Calculated properties

## Bi₀.₅₈W₀.₁₈Nb₀.₁₂Ta₀.₁₂O₂.₀₁ glass
r²SCAN+rVV10 results
remark: a learned potential made the glass; this method failed its lab check; its conductivities tend to be low
Allen–Feldman thermal conductivity κAF at T = 600 K: 0.585 W/m-K

## Ta₀.₆₁Nb₀.₁₇Bi₀.₁₁Ge₀.₁₁O₂.₃₃₅ glass
r²SCAN+rVV10 results
remark: a learned potential made the glass; this method failed its lab check; its conductivities tend to be low
Allen–Feldman thermal conductivity κAF at T = 100 K: 0.343 W/m-K
Allen–Feldman thermal conductivity κAF at T = 150 K: 0.458 W/m-K
Allen–Feldman thermal conductivity κAF at T = 200 K: 0.539 W/m-K
Allen–Feldman thermal conductivity κAF at T = 250 K: 0.598 W/m-K
Allen–Feldman thermal conductivity κAF at T = 400 K: 0.700 W/m-K
Allen–Feldman thermal conductivity κAF at T = 500 K: 0.734 W/m-K

## Ge₀.₃Te₀.₄₃Se₀.₂₇ glass
r²SCAN+rVV10 results
remark: a learned potential made the glass; this method failed its lab check; its conductivities tend to be low
Allen–Feldman thermal conductivity κAF at T = 600 K: 0.131 W/m-K

## Zn₀.₄₉Ga₀.₂₅Zr₀.₂In₀.₀₆O₁.₃₅₅ glass
r²SCAN+rVV10 results
remark: a learned potential made the glass; this method failed its lab check; its conductivities tend to be low
Allen–Feldman thermal conductivity κAF at T = 600 K: 0.947 W/m-K